Computed values

Sr4Te2SeS (space group #10) was studied in r²SCAN+rVV10, where its Sr–S nearest-neighbor distance equals 3.10 Å, its Sr–Se nearest-neighbor distance equals 3.13 Å and its Sr–Te nearest-neighbor distance equals 3.27 Å.

Within DFT-r2SCAN, ScRuAl (space group #62) is found to have a resistivity × MFP, worst axis of 22.4 ×10⁻¹⁶ Ω m².

Within DFT-r2SCAN, Sc2In4O9 (space group #165) is found to have an E above hull of 41 meV per atom, an E_coh of 5.36 eV/atom and a density ρ of 6.18 g/cc.

Within DFT-r2SCAN, YbRh2Ge2 (space group #139) is found to have a density of states at the Fermi level of 0.49 per eV per atom.

Within HSE06+SOC, conduction electrons in Ag2ZnGeS4 (space group #31) is found to have a S at carrier concentration 1e+18 cm⁻³ and T = 300 K of -294 μV K⁻¹, a S at carrier concentration 1e+19 cm⁻³ and T = 300 K of -122 μV K⁻¹ and a S at carrier concentration 1e+20 cm⁻³ and T = 300 K of -32 μV K⁻¹.

Within r²SCAN+U shifted to the HSE06 gap, Mn2FeTi3(PO4)6 (space group R3) is found to have a theoretical offset of the absorption onset above the band gap of 0.01 eV, a direct contribution to the absorption coefficient at 589 nm of 0.00 per μm and an ideal solar cell efficiency for a 0.5 μm thick absorber with direct absorption only of 11.4 %.

Within an independent-particle absorption spectrum (r²SCAN, shifted to HSE06's gap), LaCrOTe2 (space group #62) (remark: by direct transitions alone, 0.67 eV above the indirect gap) is found to have a photon energy at which the absorption coefficient reaches 1 μm⁻¹ of 1.35 eV.

Within DFT-r2SCAN, TiAlO3 (space group #148) is found to have a lowest zone-center optical phonon frequency (negative if imaginary) of -573.8 cm⁻¹.

The (10-10) facet of tungstic oxide (WO3) (space group #159) was studied in r²SCAN+rVV10 (remark: may be polar), where its γ_surf equals 2.06 J m⁻².

Within r²SCAN shifted to the HSE06 gap, Ca2NpS4 (space group #55) is found to have a refractive index at 589 nm for light polarized along a of 2.34, a refractive index along the b axis at 589 nm of 2.41 and a refractive index nc at 589 nm of 2.45.

RbAgSrI4 (space group P21/m) was studied in r²SCAN+rVV10, where its E above hull equals 33 meV per atom, its E_coh equals 3.07 eV/atom, its density ρ equals 4.65 g/cc and its SOC-corrected formation energy equals -1.370 eV/atom.

The hydrogen interstitial (H_i) in Sr2O(CN2) (space group #166) (at the allowed chemical potentials that minimize its formation energy) was studied in r²SCAN with HSE06 band edges, where its charge-state +1 formation energy (EF at the VB maximum) equals -1.07 eV, its charge-state 0 formation energy (EF at the VB maximum) equals 2.82 eV and its charge-state -1 formation energy (EF at the VB maximum) equals 4.72 eV.

Within DFT-r2SCAN, Er2Mn3Si5 (space group #128) is found to have an imaginary part of the dielectric constant due to interband transitions at 0.5 eV of 46, an imaginary part of the dielectric constant due to interband transitions at 0.75 eV of 33, an imaginary part of the dielectric constant due to interband transitions at 1 eV of 31, an imaginary part of the dielectric constant due to interband transitions at 1.25 eV of 27, an imaginary part of the dielectric constant due to interband transitions at 1.5 eV of 23 and an imaginary part of the dielectric constant due to interband transitions at 2 eV of 20.

CeCdAsN (space group P4/nmm) was studied in DFT-r2SCAN, where its average QTAIM charge of Ce equals 1.99 e, its average QTAIM charge of Cd equals 0.40 e, its average QTAIM charge of As equals -0.95 e and its average QTAIM charge of N equals -1.44 e.

Y7Ru2Te2 (space group Imm2) was studied in DFT-r2SCAN, where its yttrium 4d density of states at the Fermi energy per eV per yttrium atom equals 0.56, its ruthenium 4d density of states at the Fermi energy per eV per ruthenium atom equals 0.31, its tellurium 5s density of states at the Fermi energy per eV per tellurium atom equals 0.007 and its tellurium 5p density of states at the Fermi energy per eV per tellurium atom equals 0.075.

orthorhombic NH4MnF3 perovskite was studied in r²SCAN+U, where its theoretical smallest direct gap equals 4.32 eV.

HgZn2CdSSe3 (space group #8) (under biaxial strain of -1.5% in the (001) plane) was studied in DFT-r2SCAN, where its lowest zone-center optical phonon frequency (negative if imaginary) equals 21.78 cm⁻¹.

Within r²SCAN+rVV10, Sr2ZnS3 (space group #62) is found to have a volume of 23.3 A^3/atom.

Within DFT-r2SCAN, Ca2LaAu2 (space group #127) is found to have a Vzz at the Ca nucleus of 1.84 ×10²¹ V/m², an EFG asymmetry parameter η at the Ca site of 0.59, a Ca quadrupolar coupling constant CQ (absolute value) of 1.81 MHz, a maximum calcium nuclear quadrupole resonance (NQR) frequency of 0.374 MHz, a Vzz at the La nucleus of 5.31 ×10²¹ V/m² and an EFG asymmetry parameter η at the La site of 0.00.

Within DFT-HSE06, aluminum monotelluride (AlTe) (space group #160) is found to have a theoretical single-layer band gap of 2.45 eV.

Within r²SCAN+rVV10, Sr3Bi2Te2S4 (space group #166) (temperature: 600 K) is found to have a frequency ω at which the normalized cumulative κL reaches 50% of 36 cm⁻¹ and a frequency ω at which the normalized cumulative κL reaches 90% of 111 cm⁻¹.

Within HSE06+SOC, holes in BaSr2Te3 (space group P-3m1) is found to have a S at carrier concentration 1e+18 cm⁻³ and T = 300 K of 458 μV K⁻¹, a S at carrier concentration 1e+19 cm⁻³ and T = 300 K of 265 μV K⁻¹ and a S at carrier concentration 1e+20 cm⁻³ and T = 300 K of 102 μV K⁻¹.

LaPdSn (space group #62) was studied in DFT-r2SCAN, where its average QTAIM charge of La equals 1.49 e, its average QTAIM charge of Pd equals -1.06 e and its average QTAIM charge of Sn equals -0.43 e.

Sr2Fe3O3Se2 (space group #55) was studied in DFT-r2SCAN, where its mean atoms-in-molecules (AIM) basin volume for Sr equals 16.4 Å³, its mean atoms-in-molecules (AIM) basin volume for Fe equals 10.7 Å³, its mean atoms-in-molecules (AIM) basin volume for O equals 13.0 Å³ and its mean atoms-in-molecules (AIM) basin volume for Se equals 27.1 Å³.

A random mixed crystal of GaxSc1−xTaO4 (x = 0.5) (space group #13) was studied in DFT-HSE06, where its theoretical Eg equals 5.31 eV.

C14H4Cl2N2O6 (space group #14) was studied in r²SCAN+rVV10 shifted to the HSE06 gap, where its refractive index for 589 nm light polarised at an angle of 47° to the a-axis equals 1.72, its refractive index along the b axis at 589 nm equals 2.16 and its refractive index n for 589 nm light polarised at 41° to the c axis equals 2.18.

Ca5N2S2 (space group #12) (temperature: 300 K) was studied in DFT-r2SCAN, where its lattice thermal conductivity equals 4.0 W/mK, its isotopically pure lattice thermal conductivity equals 4.0 W/mK, its polycrystalline lattice thermal conductivity (100 nm grain size) equals 2.9 W/mK, its lattice component of thermal diffusivity equals 2.3 mm²/s, its constant-volume volumetric heat capacity ρc_v equals 1.78 MJ/(m³ K) and its heat-capacity-weighted anharmonic linewidth (% of frequency) equals 3.2.

HfZrCS (space group #164) was studied in DFT-r2SCAN, where its resistivity × MFP, worst axis equals 52.6 ×10⁻¹⁶ Ω m².

ScYAsSb (space group #160) was studied in r²SCAN+D3(BJ), where its volume equals 24.5 A^3/atom.

Mg2TaN3 (space group #12) was studied in DFT-r2SCAN, where its electron density-of-states effective mass equals 0.50 mₑ, its conduction band effective density of states Nc at 300 K equals 9e+18 cm^-3, its energy separation to the next conduction band equals 1.25 eV, its hole effective mass equals 0.80 mₑ, its m*_DOS,h equals 1.3 mₑ and its effective DOS Nv (T = 300 K) equals 3.5e+19 cm^-3.

Within DFT-PBEsol, PtNi4 (space group #71) is found to have a volume of 11.4 A^3/atom.

Re2CoAl3 (space group #123) was studied in DFT-r2SCAN, where its volume equals 13.2 A^3/atom.